DFT results

[BEEF-vdW] rhombohedral CaCrF6 (space group R-3): conventional cell volume (hexagonal axes) = 363.3 Å³, number of formula units Z = 3
[MS2] tetragonal ThRu2Si2 (space group I4/mmm): conventional cell volume = 168.9 Å³, number of formula units Z = 2